Ti2V(PO4)3 (space group R-3c) / r2SCAN+U / volume: 12.3 Å³ per atom
TaSi2(10-10)/YVO4(100) interface / r2SCAN+rVV10 / shortest nearest-neighbour distance across the interface: 1.96 angstrom / interfacial dipole: -0.79 eV
Ba2Ir3AuSn4 (space group P-4m2) / r²SCAN / L*: 80 / a* (CIELAB colour): -2 / CIELAB b*: 12 / C*_ab: 12
SrPtSbO6 (space group P312) / r²SCAN / mean phonon frequency ⟨ω⟩ for Sr atoms: 121 cm⁻¹ / mean phonon frequency ⟨ω⟩ for Pt atoms: 192 cm⁻¹ / mean phonon frequency ⟨ω⟩ for Sb atoms: 203 cm⁻¹ / mean phonon frequency ⟨ω⟩ for O atoms: 435 cm⁻¹
NbNiAs (space group Pnma), electrons / HSE06 + SOC / absolute Seebeck coefficient S(T = 300 K) at doping level N = 1e+18 cm⁻³: 12 uV/K / absolute Seebeck coefficient S(T = 300 K) at doping level N = 1e+19 cm⁻³: 11 uV/K / absolute Seebeck coefficient S(T = 300 K) at doping level N = 1e+20 cm⁻³: 5 uV/K / absolute Seebeck coefficient S(T = 300 K) at doping level N = 1e+21 cm⁻³: -40 uV/K
NaN3 (space group R-3m) / GGA-PBEsol / a-axis length: 3.637 angstrom / lattice constant c: 15.26 angstrom / crystallographic density D_x: 1.853 g/cm^3 / ⟨d_NN⟩: 1.513 angstrom [experimental value: a = 3.64, c = 15.2 Å (F5_1 type), density 1.846 g/cm³ (F5_1, trigonal)]
YLuTi2O6 (space group P-3m1) / r²SCAN / optical reflectivity at a wavelength of 589 nm: 22.58 % / index of refraction at 589 nm: 0.945 / k at 589 nm: 1.049 / index of refraction at 193 nm: 2.343 / k at 193 nm: 0.691
Rb2BaAu4 (space group R-3m) / r²SCAN / volume: 38.9 Å³ per atom
VSi2 on a Si(110) substrate, with Te segregation / r2SCAN with HSE06 band edges (remark: this method failed its lab check) / Φ_Bn: 0.28 eV / Φ_Bp: 0.84 eV
AgTmSe₂ (space group P2₁2₁2₁, No. 19), substitutional Fe impurity at the Tm site / r2SCAN with HSE06 band edges (remark: further charges may be stable; 4f levels left out) / acceptor ionization energy (0/-1): 0.56 eV / transition level ε(0/-1) measured down from the CBM: 1.49 eV / transition level ε(-1/-2) measured from the VBM: 1.77 eV / transition level ε(-1/-2) measured down from the CBM: 0.28 eV
Nb5Pd4As4 (space group I4/m), (110) face, 7.4 Å thick film / MACE-MPA-0 (machine-learned potential) / surface formation energy: 1.32 J/m^2
LuU4O4S5 (space group I4/mmm) / r²SCAN / bulk modulus B_0: 104 GPa
V4CH3 (space group R-3m) / r²SCAN / reflectance dip wavelength: 490 nm / reflectivity at the bottom of the spectral dip: 54 %
cotunnite-type BaBrCl, for T = 300 K / r2SCAN+rVV10 / 100 × F_cubic/F_harmonic at classical thermal displacements: 24 / 100 × τ_4ph⁻¹/τ_total⁻¹ for heat-carrying modes: 14 / percentage of κ_lat carried by phonon coherences: 23
TiSn2 (space group I4/mcm) / r²SCAN / zz component of the Ti electric-field-gradient tensor in its principal axis system: -4.90 ×10²¹ V/m² / η of the EFG at Ti: 0.00 / abs(C_Q) for Ti: 29.2 MHz / highest nuclear quadrupole resonance frequency of titanium: 6.27 MHz / zz component of the Sn electric-field-gradient tensor in its principal axis system: 30.1 ×10²¹ V/m² / η of the EFG at Sn: 0.96
SrPdWO6 (space group P312) / r²SCAN / Raman shift Δν̃ of the most intense peak: 586 cm⁻¹ / strongest Raman peak area as % of total spectral area: 48 / Raman efficiency (strongest line): 1600 ×10⁻⁹ per cm per sr / spectrally integrated Raman efficiency (all bands): 3300 ×10⁻⁹ per cm per sr / average electronic contribution to the dielectric constant: 5.17
SrIn12Bi6 (space group R-3) / r2SCAN+rVV10 / calculated electronic band gap E_g with SOC included: 0.00 eV
Ca2CuZn2P3 (space group P6_3/mmc), V_{Cu} / HSE / acceptor ionization energy (0/-1): 0.02 eV / transition level ε(0/-1) measured down from the CBM: 0.87 eV
ordered Sn0.25Ge0.25Si0.5 (space group I-42d) / HSE / calculated minimum vertical gap between the valence and conduction bands: 1.21 eV
Fr4ZnP2 (space group R-3m) / r2SCAN+rVV10 / m*_DOS (electrons): 0.24 mₑ / electron effective density of states (Nc) at 300 K: 2.9e+18 per cm³ / energy of the next conduction band above the lowest one: 1.41 eV / effective mass of holes: 1.2 mₑ / density-of-states mass m_d* for holes: 2.3 mₑ / valence-band effective DOS at 300 K: 8.7e+19 per cm³
Al2TiS4 (space group P4_122) / r2SCAN+rVV10 / volume: 18.2 Å³ per atom
FeCo2 (space group C2/m) / r²SCAN / shear modulus: 113 GPa / modulus of elasticity in tension: 286 GPa / Poisson's ratio: 0.26 / crystallographic density D_x: 8.55 g/cm^3 / bulk modulus B: 200 GPa / universal anisotropy index A^U: 0.67
PdPt3Si4 (space group Pm) / r²SCAN / E_form: -0.65 eV atom⁻¹
α-SnO, N_{O}–N_{O} complex / HSE / total spin moment for q = -2: 0 μ_B
AgInGa5 (space group P4/mmm), (110) in-plane biaxial strain of +1.2% / HSEsol+SOC / volume: 19.6 Å³ per atom
In2Al2PAs3 (space group P-4m2), (110) in-plane biaxial strain of +1% / HSE12 / calculated minimum direct band gap: 1.833 eV / elastic strain energy: 1.615 meV/atom / direction-averaged in-plane stress σ_ip (positive for tension): 1.034 GPa
Y2Ti3O9 (space group Pnma) / r²SCAN / band-gap shift per unit pressure: 12.6 meV/GPa / calculated dE_g/d ln V: -2.32 eV / calculated V(∂E_g^dir/∂V): -2.13 eV / bulk modulus B: 184 GPa
Mg2FeRh4Sn (space group P4/mmm) / r²SCAN / unscreened Drude plasma energy: 4.09 eV / lowest bare plasma energy over all polarisations: 4.00 eV / lowest plasmon energy: 16.77 eV / total solar absorptance of an opaque surface: 44 % / T_lum (film thickness 10 nm): 20 % / width of the hyperbolic region: 0.00 eV
Ti2SiO6 (space group P2) / r²SCAN / calculated bandgap energy: 2.74 eV
BaAl (space group I4/mmm) / rMGGAC / density of states within about 0.2 eV of the Fermi energy: 0.882 states/eV per atom
ScMn2Pt3 (space group C2/m) / r²SCAN / density of states at the Fermi energy including spin-orbit interaction: 0.26 per eV per atom / cohesive energy with SOC: 5.20 eV atom⁻¹
SrCa2Zn4 (space group Immm) / r²SCAN / 44 component of the elastic stiffness tensor in Voigt notation: 12.0 GPa / 55 component of the elastic stiffness tensor in Voigt notation: 17.6 GPa / 66 component of the elastic stiffness tensor in Voigt notation: 22.6 GPa